DFT results

According to DFT-r2SCAN, the (11-20) surface of Hf6CoGa2 (P-62m) (ending in 2 Hf over CoGa2 and, on the other side, ending in Hf over 2 Hf) has a mean surface energy γ of 1.89 J m⁻² and an average tensile surface stress (τ_11 + τ_22)/2 of 1.2 N/m. According to DFT-r2SCAN, the (001) surface plane of La2PdAu3Ge4 (P4mm, #99) (terminated by La over Au and, on the other side, terminated by Ge over 2 Au) has a mean surface energy γ of 1.29 J m⁻² and an average tensile surface stress (τ_11 + τ_22)/2 of 0.7 N/m. At the DFT-r2SCAN level, the (0001) surface plane of Mg2ZnSb2 (P3m1, #156) (terminated by half a layer of Mg over Sb) shows a mean surface energy γ of 0.46 J m⁻² and an average tensile surface stress (τ_11 + τ_22)/2 of -1.3 N/m. At the DFT-r2SCAN level, the (001) surface plane of Zn2MoO4(TeO3) (P21, #4) (terminated by ZnO over O and, on the other side, terminated by Te over O) shows a mean surface energy γ of 0.60 J m⁻², an occupied surface-state energy referenced to the valence band top of 0.29 eV, an unoccupied surface-state position below the conduction band edge of 0.31 eV and an average tensile surface stress (τ_11 + τ_22)/2 of -0.7 N/m.